Computed values

Experimentally, MnB (Pnma) has a heat capacity of 35.8 J/(mol K) (orthorhombic, 298.15 K). When FeB-type MnB in Pnma is calculated with r²SCAN, quasi-harmonic to first order, at constant pressure, with the electrons' part, if any, the heat capacity at constant pressure at 300 K by r2SCAN is 35.6 J/(mol K).